First-principles data

LaAuAsO (P4/nmm) was studied in r2SCAN, where its absorption of a small sphere in water (400 to 700 nm) equals 4.2 μm²/μm³ and its absorption of a small sphere in water (700 to 1350 nm) equals 14 μm²/μm³. Within r2SCAN, cubic MgPt7 (Fm-3m) is found to have an absorption of a small sphere in water (400 to 700 nm) of 16 μm²/μm³ and an absorption of a small sphere in water (700 to 1350 nm) of 1.9 μm²/μm³. orthorhombic Sr2RhIrN2 (Pmmm) was studied in r2SCAN, where its absorption of a small sphere in water (400 to 700 nm) equals 27 μm²/μm³ and its absorption of a small sphere in water (700 to 1350 nm) equals 5.9 μm²/μm³. tetragonal LaNiPdGa2 (P4/nmm) was studied in r2SCAN, where its absorption of a small sphere in water (400 to 700 nm) equals 24 μm²/μm³ and its absorption of a small sphere in water (700 to 1350 nm) equals 5.3 μm²/μm³. orthorhombic La3Rh2Cu2Ge4 (Immm) was studied in r2SCAN, where its absorption of a small sphere in water (400 to 700 nm) equals 17 μm²/μm³ and its absorption of a small sphere in water (700 to 1350 nm) equals 6.3 μm²/μm³. tetragonal ScMg2Cu3 (P4/mmm) was studied in r2SCAN, where its absorption of a small sphere in water (400 to 700 nm) equals 27 μm²/μm³ and its absorption of a small sphere in water (700 to 1350 nm) equals 3.6 μm²/μm³. orthorhombic Ca2Pd3Ga4 (Fmmm) was studied in r2SCAN, where its absorption of a small sphere in water (400 to 700 nm) equals 22 μm²/μm³ and its absorption of a small sphere in water (700 to 1350 nm) equals 3.7 μm²/μm³. BaPd2Si (Pnma) was studied in r2SCAN, where its absorption of a small sphere in water (400 to 700 nm) equals 22 μm²/μm³ and its absorption of a small sphere in water (700 to 1350 nm) equals 5.9 μm²/μm³. tetragonal Nb4Ir5Al (P4/mmm) was studied in r2SCAN, where its absorption of a small sphere in water (400 to 700 nm) equals 8.8 μm²/μm³ and its absorption of a small sphere in water (700 to 1350 nm) equals 6.8 μm²/μm³. tetragonal La2Ir4Ge3P (P-4m2) was studied in r2SCAN, where its absorption of a small sphere in water (400 to 700 nm) equals 16 μm²/μm³ and its absorption of a small sphere in water (700 to 1350 nm) equals 6.2 μm²/μm³. Within r2SCAN, hexagonal LuCuIn (P-62m) is found to have an absorption of a small sphere in water (400 to 700 nm) of 17 μm²/μm³ and an absorption of a small sphere in water (700 to 1350 nm) of 4.6 μm²/μm³. Within r2SCAN+rVV10, PdZr2Te4 (C2/m) is found to have an absorption of a small sphere in water (400 to 700 nm) of 15 μm²/μm³ and an absorption of a small sphere in water (700 to 1350 nm) of 7.7 μm²/μm³.